Computed values

Compound, Symmetry, Theory, Result
"silver(II,III) oxide", P2_1/c, r2SCAN, imaginary dielectric function ε_2 (interband only) at 0.5 eV 16; imaginary dielectric function ε_2 (interband only) at 0.75 eV 5.3; imaginary dielectric function ε_2 (interband only) at 1 eV 4.3; imaginary dielectric function ε_2 (interband only) at 1.25 eV 3.7; imaginary dielectric function ε_2 (interband only) at 1.5 eV 4.9; imaginary dielectric function ε_2 (interband only) at 2 eV 12
La2Pt4Ga3Si, P-4m2, r2SCAN, imaginary dielectric function ε_2 (interband only) at 3 eV 8.0; imaginary dielectric function ε_2 (interband only) at 5 eV 8.4
Y2SnSe, R-3m, r2SCAN+rVV10, imaginary dielectric function ε_2 (interband only) at 3 eV 8.7; imaginary dielectric function ε_2 (interband only) at 5 eV 7.5
Ag6Au5Sb, Immm, r2SCAN, imaginary dielectric function ε_2 (interband only) at 0.5 eV 136; imaginary dielectric function ε_2 (interband only) at 0.75 eV 75; imaginary dielectric function ε_2 (interband only) at 1 eV 42; imaginary dielectric function ε_2 (interband only) at 1.25 eV 24; imaginary dielectric function ε_2 (interband only) at 1.5 eV 19; imaginary dielectric function ε_2 (interband only) at 2 eV 12
La2AuZn7, P-4m2, r2SCAN, imaginary dielectric function ε_2 (interband only) at 0.5 eV 95; imaginary dielectric function ε_2 (interband only) at 0.75 eV 48; imaginary dielectric function ε_2 (interband only) at 1 eV 31; imaginary dielectric function ε_2 (interband only) at 1.25 eV 26; imaginary dielectric function ε_2 (interband only) at 1.5 eV 21; imaginary dielectric function ε_2 (interband only) at 2 eV 13
ZrCu2Zn10, Fmmm, r2SCAN, imaginary dielectric function ε_2 (interband only) at 3 eV 24; imaginary dielectric function ε_2 (interband only) at 5 eV 6.2
SrTaIr2Al, I-4m2, r2SCAN, imaginary dielectric function ε_2 (interband only) at 0.5 eV 53; imaginary dielectric function ε_2 (interband only) at 0.75 eV 39; imaginary dielectric function ε_2 (interband only) at 1 eV 27; imaginary dielectric function ε_2 (interband only) at 1.25 eV 23; imaginary dielectric function ε_2 (interband only) at 1.5 eV 16; imaginary dielectric function ε_2 (interband only) at 2 eV 19
Ba2PtCu3Sb4, P-4m2, r2SCAN, imaginary dielectric function ε_2 (interband only) at 0.5 eV 74; imaginary dielectric function ε_2 (interband only) at 0.75 eV 47; imaginary dielectric function ε_2 (interband only) at 1 eV 20; imaginary dielectric function ε_2 (interband only) at 1.25 eV 8.7; imaginary dielectric function ε_2 (interband only) at 1.5 eV 6.0; imaginary dielectric function ε_2 (interband only) at 2 eV 9.3
YFe5, F-43m, r2SCAN, imaginary dielectric function ε_2 (interband only) at 0.5 eV 31; imaginary dielectric function ε_2 (interband only) at 0.75 eV 48; imaginary dielectric function ε_2 (interband only) at 1 eV 40; imaginary dielectric function ε_2 (interband only) at 1.25 eV 40; imaginary dielectric function ε_2 (interband only) at 1.5 eV 39; imaginary dielectric function ε_2 (interband only) at 2 eV 27
LaAlGe, P63/mmc, r2SCAN, imaginary dielectric function ε_2 (interband only) at 3 eV 14; imaginary dielectric function ε_2 (interband only) at 5 eV 8.4
Pd15CuIn4, P4/mmm, r2SCAN, imaginary dielectric function ε_2 (interband only) at 3 eV 9.8; imaginary dielectric function ε_2 (interband only) at 5 eV 5.5
Sr2Mg2Ga, C2/c, r2SCAN, imaginary dielectric function ε_2 (interband only) at 0.5 eV 48; imaginary dielectric function ε_2 (interband only) at 0.75 eV 40; imaginary dielectric function ε_2 (interband only) at 1 eV 36; imaginary dielectric function ε_2 (interband only) at 1.25 eV 35; imaginary dielectric function ε_2 (interband only) at 1.5 eV 28; imaginary dielectric function ε_2 (interband only) at 2 eV 15
ScMgRh5P2, P4/mmm, r2SCAN, imaginary dielectric function ε_2 (interband only) at 0.5 eV 61; imaginary dielectric function ε_2 (interband only) at 0.75 eV 39; imaginary dielectric function ε_2 (interband only) at 1 eV 35; imaginary dielectric function ε_2 (interband only) at 1.25 eV 42; imaginary dielectric function ε_2 (interband only) at 1.5 eV 42; imaginary dielectric function ε_2 (interband only) at 2 eV 24
ScTi2Zn3, P4/mmm, r2SCAN, imaginary dielectric function ε_2 (interband only) at 3 eV 12; imaginary dielectric function ε_2 (interband only) at 5 eV 6.3
LaIrGe, P2_13, r2SCAN, imaginary dielectric function ε_2 (interband only) at 3 eV 13; imaginary dielectric function ε_2 (interband only) at 5 eV 7.7
B2 TiCu, Pm-3m, r2SCAN, imaginary dielectric function ε_2 (interband only) at 3 eV 10; imaginary dielectric function ε_2 (interband only) at 5 eV 15